formula, symmetry, theory, volume of the unit cell (Z = 1) [Å³], volume per atom [Å³]
Ga6As5Sb, P-4m2, r2SCAN, 284.5, 23.71